r2SCAN predicts that Co₂PS₃ in P2₁ has a total magnetic moment of 1.00 μB/formula unit. r2SCAN predicts that Ca₂GaC₂N₅ in Cm has a total magnetic moment of 0.00 μB per formula unit. HSE06 predicts that ZnCs₂Se₂ in Ibam has a net moment of 0.00 μB/formula unit. r2SCAN gives KTcO₅As in C2/c a total spin moment of 0.00 μB/formula unit.